Within HSE06+D3, GaSbI₆ (R3̄) is found to have a volume of the unit cell (hexagonal axes) of 1906 Å³ and a number of atoms in the cell of 48.
Within DFT-r2SCAN, TlSrCl₃ (Pnma) is found to have a unit-cell volume of 645.0 Å³ and a number of atoms in the cell of 20.
Within SCAN+rVV10, CuAl3P2S2 (P-4m2) is found to have a unit-cell volume (8 atoms) of 153.6 Å³ and a volume per atom of 19.19 Å³.
Within r²SCAN+rVV10, B₄O₅S (P2₁/m) is found to have a cell volume of 243.6 Å³ and a number of formula units Z of 2.
BaPb₅ (P6/mmm) was studied in DFT-PBEsol, where its volume of the conventional unit cell equals 191.3 Å³ and its number of atoms in the cell equals 6.
CsCeCdSe₃ (Cmcm) was studied in SCAN, where its unit-cell volume equals 808.1 Å³ and its number of formula units Z equals 4.
lanthanum indate (R3̄c) was studied in DFT-PBEsol, where its unit-cell volume (hexagonal axes, 30 atoms) equals 418.3 Å³.
Within r²SCAN+rVV10, PdICl (P1̄) is found to have a unit cell volume (6 atoms) of 169.3 Å³.
MgZn6S7 (R3m) was studied in PET-OMat-S (machine-learned potential), where its cell volume (hexagonal axes, 42 atoms) equals 865.3 Å³.
InAl2BN4 (P3m1) was studied in MACE-MPA-0 (machine-learned potential), where its unit cell volume equals 85.38 Å³ and its number of atoms in the cell equals 8.
Within r²SCAN+rVV10, Rh₈CdZn₇Sb₈ (R3̄m) is found to have a cell volume V (hexagonal axes) of 1328 Å³ and a number of formula units Z of 3.
ordered Ta₁.₅Nb₁.₅Si₂ (Amm2) was studied in MACE-MPA-0 (machine-learned potential), where its unit cell volume (20 atoms) equals 308.8 Å³.
Within LAK, MgInBr₂Cl (P4/mmm) is found to have a volume of the unit cell of 142.6 Å³, a number of formula units Z of 1 and a volume per atom of 28.52 Å³.
Within r²SCAN+rVV10, Pb₃(CO₃)₂F₂ (C2) is found to have a cell volume (Z = 2) of 370.0 Å³ and a volume per atom of 14.23 Å³.
Within vdW-DF3-opt1, MgSc₂O (R3̄m) is found to have a unit cell volume (hexagonal axes, 12 atoms) of 201.9 Å³ and a volume per atom of 16.83 Å³.
Within DFT-HSE06, Al₂Ga₂N₃P (Cm) is found to have a unit cell volume (Z = 2) of 206.3 Å³ and a volume per atom of 12.89 Å³.